Simulation summary

orthorhombic platinum zinc sulfide Pt<sub>3</sub>ZnS<sub>6</sub> [#65]
functional: SevenNet-0 (machine-learned potential)
volume of the unit cell (Z = 2): 374.6 Å³